Simulation summary

## potassium erbium double sulfate (P21/c, monoclinic)
r2SCAN meta-GGA results
distance to the next valence band: 0.00 eV

## C15H21BrO (P21)
r2SCAN+rVV10 results
distance to the next valence band: 0.00 eV

## TlScSe4 (P4/nbm, tetragonal)
r2SCAN+rVV10 results
distance to the next valence band: 0.87 eV

## Sr6Te5 (C2/m, monoclinic)
r2SCAN+rVV10 results
distance to the next valence band: 2.24 eV

## C9H14BrN (P21, monoclinic)
r2SCAN+rVV10 results
distance to the next valence band: 0.00 eV

## C20H15BrO3S (P21, monoclinic)
r2SCAN+rVV10 results
distance to the next valence band: 0.00 eV

## Tl2TiBrCl5 (I4mm, tetragonal)
r2SCAN+rVV10 results
distance to the next valence band: 0.04 eV

## AgC3O4N (Pbca, orthorhombic)
r2SCAN meta-GGA results
distance to the next valence band: 0.00 eV

## C4H14Cl4N2Pd (P21/c, monoclinic)
r2SCAN+rVV10 results
distance to the next valence band: 0.07 eV

## C4H12O10Sr (P-1)
r2SCAN+rVV10 results
distance to the next valence band: 0.02 eV

## Rb2MgZn2S4 (C2/m)
r2SCAN meta-GGA results
distance to the next valence band: 0.00 eV

## Rb2MgBr3Cl (Immm, orthorhombic)
r2SCAN+rVV10 results
distance to the next valence band: 0.07 eV

## cryolite-type sodium hexafluorogallate
r2SCAN meta-GGA results
distance to the next valence band: 0.00 eV

## LiInSnCl6 (P-31c, trigonal)
r2SCAN+rVV10 results
distance to the next valence band: 0.63 eV

## wöhlerite (Na2Ca4ZrNbSi4O17F)
r2SCAN meta-GGA results
distance to the next valence band: 0.00 eV

## Li2ScReN4 (I212121, orthorhombic)
r2SCAN meta-GGA results
distance to the next valence band: 0.48 eV

## magnesium zirconate (R3c, rhombohedral)
r2SCAN meta-GGA results
distance to the next valence band: 0.00 eV

## Cs2AgCdCl5 (Cmc21, orthorhombic)
r2SCAN+rVV10 results
distance to the next valence band: 0.00 eV

## Rb2NaLaCl6 (P21/c, monoclinic)
r2SCAN+rVV10 results
distance to the next valence band: 0.00 eV

## LiInMo3O8 (P3m1, trigonal)
r2SCAN+U results
distance to the next valence band: 0.00 eV

## YBi2TaO7 (Imma)
r2SCAN meta-GGA results
distance to the next valence band: 0.17 eV

## RbLi3Se2 (C2/m, monoclinic)
r2SCAN meta-GGA results
distance to the next valence band: 0.08 eV

## chalcopyrite NaPN2
r2SCAN meta-GGA results
distance to the next valence band: 0.00 eV

## Na4LiBiO5 (C2/m, monoclinic)
r2SCAN meta-GGA results
distance to the next valence band: 0.03 eV

## GeO2 (Cc)
r2SCAN meta-GGA results
distance to the next valence band: 0.09 eV

## barium tellurite (P21/m, monoclinic)
r2SCAN meta-GGA results
distance to the next valence band: 0.00 eV

## Ba2Ca2BiSbS (I4mm, tetragonal)
r2SCAN+rVV10 results
distance to the next valence band: 0.00 eV

## barium thioaluminate (I422, tetragonal)
r2SCAN+rVV10 results
distance to the next valence band: 0.00 eV